Within r2SCAN meta-GGA, ScNiAl2 (Cmcm, orthorhombic) is found to have a volume of the conventional unit cell of 252.2 Å³ and a number of formula units Z of 4.
Within GGA-PBEsol, Sc2InN3 (Immm) is found to have a unit-cell volume (Z = 2) of 140.0 Å³ and a volume per atom of 11.67 Å³.
Within r²SCAN+rVV10, TiBr2Cl (P-1) is found to have a unit-cell volume of 214.3 Å³ and a number of formula units Z of 2.
LiTl3F6 (Fm-3m, cubic) was studied in r2SCAN meta-GGA, where its unit cell volume equals 612.0 Å³, its number of atoms in the cell equals 40 and its volume per atom equals 15.30 Å³.
SnCdO2 (P4mm, tetragonal) was studied in rVV10, where its volume of the conventional unit cell equals 71.88 Å³ and its number of atoms in the cell equals 4.
Within PET-OMat-S (machine-learned potential), CsKCu2C4 (P4/mmm, tetragonal) is found to have a cell volume of 422.9 Å³ and a number of atoms in the cell of 16.
Within GGA-PBEsol, Pt2Co3Ru3Al8 (I4/mmm, tetragonal) is found to have a unit cell volume of 407.1 Å³, a number of formula units Z of 2 and a volume per atom of 12.72 Å³.
Within MACE-MPA-0 (machine-learned potential), Ba2ZrSnS6 (P4/mmm) is found to have a unit-cell volume of 258.5 Å³ and a number of atoms in the cell of 10.
Within GGA-PBEsol, Si3Ge2Sn (I-4m2, tetragonal) is found to have a unit cell volume (Z = 2) of 275.8 Å³.
D03 Ta3W was studied in r2SCAN meta-GGA, where its volume of the conventional unit cell (Z = 4) equals 277.9 Å³ and its volume per atom equals 17.37 Å³.
MgYIr4 (F-43m) was studied in GGA-PBEsol, where its cell volume V (24 atoms) equals 405.4 Å³.
CrCo2Ga (I4/mmm, tetragonal) was studied in HSE06 hybrid DFT (remark: doubtful), where its unit-cell volume equals 108.5 Å³ and its number of formula units Z equals 2.
Ba2BiScO6 (Fm-3m, cubic) was studied in HSE06 hybrid DFT, where its volume of the unit cell (Z = 4) equals 583.2 Å³.
Na2TaNbO6 (R3, rhombohedral) was studied in MACE-MPA-0 (machine-learned potential), where its unit cell volume (hexagonal axes) equals 372.2 Å³ and its number of formula units Z equals 3.
TiRuPt2Si5 (P3m1) was studied in r2SCAN meta-GGA, where its conventional cell volume equals 143.2 Å³ and its number of formula units Z equals 1.
BaPbTi2O6 (Pmm2, orthorhombic) was studied in GGA-PBEsol, where its volume of the conventional unit cell (10 atoms) equals 126.4 Å³.
Within r²SCAN+D4, Sb2OSe2 (P4/nmm, tetragonal) is found to have a unit cell volume of 221.0 Å³, a number of formula units Z of 2 and a volume per atom of 22.10 Å³.
Within r2SCAN meta-GGA, Cu3GeTe4 (I-42m, tetragonal) is found to have a unit cell volume (16 atoms) of 418.7 Å³ and a volume per atom of 26.17 Å³.
Within r²SCAN+U, RbCrF3 (P-62m) is found to have a cell volume (15 atoms) of 268.9 Å³ and a volume per atom of 17.93 Å³.
Hf3VN4 (P-6m2) was studied in r²SCAN-L, where its volume of the conventional unit cell equals 87.26 Å³, its number of formula units Z equals 1 and its volume per atom equals 10.91 Å³.
HfMo2 (Fd-3m, cubic) was studied in MACE-MPA-0 (machine-learned potential), where its cell volume (24 atoms) equals 430.1 Å³.
Within r2SCAN meta-GGA, Ga2Al2As3Sb (R3m, rhombohedral) is found to have a unit cell volume (hexagonal axes, 24 atoms) of 586.1 Å³.
AgAu4In (C2/m) was studied in r2SCAN meta-GGA, where its unit cell volume (12 atoms) equals 216.7 Å³ and its volume per atom equals 18.06 Å³.
Within GGA-PBE, face-centered cubic iridium is found to have a unit cell volume (4 atoms) of 58.06 Å³.
zincblende zinc monoselenide was studied in r2SCAN meta-GGA, where its cell volume V equals 182.1 Å³ and its number of formula units Z equals 4.
Within HSE06+D3(BJ), AsSCl (P3m1, trigonal) is found to have a conventional cell volume (Z = 1) of 64.75 Å³.
Within r²SCAN+D3(BJ), W2TaS2Se2Te2 (P3m1) is found to have a unit cell volume (9 atoms) of 196.7 Å³.
Within GGA-PBE, GeSb2Te4 (GST-124) (I-4m2, tetragonal) is found to have a unit cell volume (Z = 2) of 450.4 Å³.
L12 CoPt3 was studied in B3LYP, where its cell volume equals 61.72 Å³, its number of formula units Z equals 1 and its volume per atom equals 15.43 Å³.
Within MACE-MPA-0 (machine-learned potential), Hf2ZrSiO8 (I-4m2, tetragonal) is found to have a unit cell volume (Z = 2) of 295.7 Å³ and a volume per atom of 12.32 Å³.
In9AlGa2N12 (P31m) was studied in PET-OMat-S (machine-learned potential), where its volume of the conventional unit cell (24 atoms) equals 357.8 Å³.
Within r2SCAN meta-GGA, HfV2N3 (P2/c, monoclinic) is found to have a cell volume V (Z = 2) of 121.2 Å³ and a volume per atom of 10.10 Å³.